Simulation summary

Within r2SCAN, MgSb2O4 in P4_2/mbc (temperature: 300) is found to have a lattice contribution to the c-axis thermal conductivity at 300 K from Boltzmann transport theory at the r2SCAN level of 6.05 W/(m K).

Within r2SCAN, MoIr in P4/mmm is found to have a lowest ω_opt(Γ) (< 0 if imaginary) of 136.7 1/cm.

Ag6TaF12 in R-3 was studied in r2SCAN, where its avg. on-site spring constant k of Ag equals 80 N/m, its avg. on-site spring constant k of Ta equals 651 N/m and its avg. on-site spring constant k of F equals 97 N/m.

Within HSE06, a C-on-O substitution in glassy Zr16.67Si16.67O66.67 (at.%) (mean over sites) (remark: this method missed its lab check; a learned potential made the glass) is found to have a vertical (Franck–Condon) -2 → -1 transition level above the VBM of 2.67 eV and a vertical defect level below E_c, charge state -2 to -1 of 2.90 eV.

Within r²SCAN+rVV10, glassy (SiO2)0.765(Al2O3)0.235 (remark: a learned potential made the glass) is found to have a density of 2.33 g/cm³.

A Si-on-Hf substitution paired with a Mg-on-Hf substitution in monoclinic hafnium oxide was studied in HSE06, where its E_bind (E_F = E_v + E_g/2, > 0 is attractive) equals 0.60 eV.

Within PBEsol, a neutral vacancy on the O sublattice (next to 2 Bi and 2 Cu) in Cu2Bi5O12 in C2/m (38-atom cell) is found to have a density of states within about 0.4 eV of the Fermi energy of 0.422 states/eV per atom, a spin polarisation in the vicinity of the Fermi level of -4.68 %, a net spin magnetization integrated over the cell of 3.908 μ_B and a largest on-site spin moment of 0.800 μ_B.

Within r2SCAN, Sc2Ni9Al in P4/mmm is found to have a spectral width of the hyperbolic regime of 0.00 eV and a mean imaginary part of the interband dielectric function from 800 to 2500 nm of 38.

Within RPA@r²SCAN, Sc2InAuO6 in P-1 is found to have an E_mix (ref. Sc3AuO6 and In3AuO6, both P-1) of 1.729 meV/atom.

Within HSE06, Ca2ZnNi2 in C2/m is found to have a density of states within about 0.4 eV of the Fermi energy of 0.370 states/eV per atom.

Ca3Al2Si3O12 in Ia-3d was studied in r²SCAN+D3, where its compression modulus equals 175 GPa. In experiments on it, the bulk modulus is 166.6 GPa (grossular garnet, 300 K, isothermal).

amorphous Sc0.7Zr0.3O1.65 on 4H-SiC was studied in r²SCAN with hybrid band edges (remark: a learned potential made the glass; this method failed a lab check: barrier for electrons), where its conduction band discontinuity ΔE_c (positive if higher in Sc0.7Zr0.3O1.65) equals 0.456 eV.

Within HSE06, Rb3KBr4 in Pm-3m is found to have a calculated bandgap energy of 5.54 eV.

Sc5Ir4Ga in P4/mmm was studied in r2SCAN, where its spectral width of the hyperbolic regime equals 0.00 eV and its mean imaginary part of the interband dielectric function from 800 to 2500 nm equals 49.

Rb vacancy in Rb2Na3ReO6 in C2/m was studied in r²SCAN with HSE06 band edges, where its (3+/2+) triple donor level above the valence band equals 0.39 eV, its (3+/2+) triple donor level below the conduction band equals 3.15 eV, its (2+/1+) double donor level above the valence band equals 0.79 eV, its (2+/1+) double donor level below the conduction band equals 2.75 eV, its (0/1-) acceptor level above the valence band equals 1.52 eV and its (0/1-) acceptor level below the conduction band equals 2.02 eV.

Within r²SCAN+SOC, C4H4N2OS in P21/c is found to have a VB spin splitting of 0.00 meV, a coefficient α of the SOC-induced valence-band spin splitting of 0.00 eV Å, a CB spin splitting of 0.00 meV and a k-linear conduction-band spin-splitting coefficient of 0.00 eV Å.

Within r²SCAN+rVV10, the CaF2(110)/Y2O3(110) interface is found to have a work of separation W_sep of 2.01 J m-2, a minimum interfacial distance of 2.22 Å and an interfacial dipole of -0.0998 eV.

Within r2SCAN, ZnTeF6(11-20) in R-3 (terminated by 2 F, with F beneath, from the bulk band edges) is found to have a VBM depth below vacuum of 7.39 eV.

Within r²SCAN+rVV10, CuNbF8 in P-1 is found to have a formation energy per atom of -2.68 eV atom⁻¹.

Within r2SCAN, Sc4Ni2RhIn in R-3m is found to have a plasma frequency of 2.14 eV, a v_F,rms of 3.26 ×10⁵ m/s, a ρ_0λ product of 39.0 ×10⁻¹⁶ Ω m², a minimum unscreened plasma frequency of 2.06 eV, a largest intraband plasma frequency of 2.29 eV and a ρ × λ (best axis) of 35.0 ×10⁻¹⁶ Ω m².

Within revPBE, rock-salt BaSe in Fm-3m is found to have a formation energy per atom of -2.04 eV atom⁻¹. In the lab, it shows a formation enthalpy of -89 kcal/mol (298.15 K).

Within r2SCAN, BaAgMnSe3 in P2_1/m is found to have a Mn-site V_zz of 1.12 ×10²¹ V/m², an EFG asymmetry parameter η at the Mn site of 0.42, a size of the Mn NMR quadrupolar coupling C_Q of 8.97 MHz and a highest ν_NQR(Mn) of 2.61 MHz.

amorphous Zn62In38 oxide was studied in r²SCAN+rVV10 (remark: a learned potential made the glass; this method failed its lab check; its conductivities tend to be low), where its AF thermal conductivity at 100 K equals 0.459 W/(m K), its AF thermal conductivity at 150 K equals 0.587 W/(m K), its AF thermal conductivity at 200 K equals 0.672 W/(m K), its AF thermal conductivity at 250 K equals 0.729 W/(m K), its AF thermal conductivity at 400 K equals 0.814 W/(m K) and its AF thermal conductivity at 500 K equals 0.839 W/(m K).

Within r2SCAN, La2IrCu3 in Fmmm is found to have a colour parameter L* of 77, a color coordinate a* of 2, a b* of 0.00 and a chroma (C*_ab) of 2.

Within r²SCAN with HSE06 band edges, a Mg-on-Ga substitution in CdGaAsS in R3m (in the growth that favours it most) is found to have a charge-state 0 formation energy (E_F at the VB maximum) of 1.83 eV and a charge-state -1 formation energy (E_F at the VB maximum) of 1.87 eV.

Within r2SCAN, Mg3Si9B36C in R3m is found to have a DOS effective mass m_d* of the conduction band of 0.94 m_e, a N_C (300 K) of 2.3e+19 cm⁻³, an energy separation between the two lowest conduction bands of 0.52 eV, a hole effective mass m_h* of 0.95 m_e, a density of states effective mass of holes of 2.2 m_e and an effective valence band density of states (300 K) of 8.4e+19 cm⁻³.

Sn7Te10 in R-3m was studied in r²SCAN+rVV10, where its number of electrons in occupied 5s states per Sn atom equals 1.7, its occupied Sn 5s band centre relative to E_F equals -6.82 eV, its number of electrons in occupied 5p states per Sn atom equals 2.2, its number of electrons in occupied 5s states per Te atom equals 1.8, its occupied Te 5s band centre relative to E_F equals -11.26 eV and its number of electrons in occupied 5p states per Te atom equals 4.2.

the interface of Cd0.1875Mg0.8125S0.3125Te0.6875 with GaSb on GaSb(110) was studied in HSE06+SOC, where its valence band discontinuity ΔE_v (positive if higher in Cd0.1875Mg0.8125S0.3125Te0.6875) equals -1.495 eV, its calculated energy gap of Cd0.1875Mg0.8125S0.3125Te0.6875 equals 2.420 eV and its calculated energy gap of GaSb equals 0.593 eV.

Within r²SCAN+rVV10, Y2O3-ZrO2-HfO2-Ta2O5 glass (molar ratio 50.4:29.5:15.5:4.7) (remark: a learned potential made the glass; this method failed its lab check; its conductivities tend to be low) is found to have a harmonic Allen-Feldman heat conductivity at 300 K of 0.915 W/(m K) and a thermal diffusivity at 300 K of 0.383 mm²/s.

CdS in P63mc was studied in r²SCAN+rVV10, where its B/G equals 3.92, its longitudinal speed of sound equals 4.20 km/s, its shear sound velocity equals 1.83 km/s, its average sound velocity equals 2.07 km/s, its Debye temperature θ_D equals 210 K and its minimal lattice thermal conductivity (k_min) equals 0.51 W/(m K). Experiment gives CdS (hexagonal, P63mc) a Debye temperature of 215 K. Experiment gives CdS (hexagonal, point group 6mm, P63mc) a longitudinal speed of sound of 4500 m/s (single crystal, extensional mode) and a transverse speed of sound of 1800 m/s (single crystal, shear mode).

Sr2Rh3Pt in R-3m was studied in r2SCAN, where its mean atoms-in-molecules (AIM) basin volume for Sr equals 16.5 Å³, its mean atoms-in-molecules (AIM) basin volume for Rh equals 19.8 Å³ and its mean atoms-in-molecules (AIM) basin volume for Pt equals 22.3 Å³.

Within MACE-MPA-0 (machine-learned potential), Sn7S5Se2 in C2/m is found to have a V/N of 25.9 Å3/atom.